Simulation summary

At the DFT (PBEsol) level, an arsenic atom occupying a germanium lattice site in AgMgBaGe2 (I-4m2) (1 in every 10 substituted) shows a DOS within ~0.4 eV of EF of 0.265 states/eV per atom.

According to DFT (PBEsol), PtPd5Co2 (I4/mmm) has a DOS within ~0.4 eV of EF of 1.409 states/eV per atom, an electron spin polarization in an energy window around EF of -55.17 %, a shear modulus (VRH average) of 85.16 GPa, a Young's modulus (Voigt–Reuss–Hill average) of 225.6 GPa, a Γ-point frequency of the computational cell's topmost phonon branch of 267.0 1/cm and a max. atomic spin moment ms of 2.046 Bohr magnetons.

According to rSCAN, Al2CoZr3Hf3 (P-62m) has a DOS within ~0.4 eV of EF of 0.916 states/eV per atom.

According to r2SCAN+D3(BJ)-ATM, ordered TiS1.5Se0.5 (C2/m) has a DOS within ~0.4 eV of EF of 0.223 states/eV per atom.

At the r2SCAN meta-GGA level, Al2Ir2Mn2VTa (P-4m2) shows a DOS within ~0.4 eV of EF of 0.161 states/eV per atom.

According to DFT-LDA, a tin atom occupying a bismuth lattice site in Y4GeBiSe2 (P2/m) (1 in every 4 substituted) has a DOS within ~0.4 eV of EF of 0.262 states/eV per atom.

At the DFT (PBEsol) level, Mn6BGe2 (P31m) shows a DOS within ~0.4 eV of EF of 0.886 states/eV per atom, an electron spin polarization in an energy window around EF of 45.10 % and a max. atomic spin moment ms of 2.398 Bohr magnetons.

At the HSE06 hybrid DFT level, Pd4Sr3Sb4 (Immm) shows a DOS within ~0.4 eV of EF of 0.385 states/eV per atom.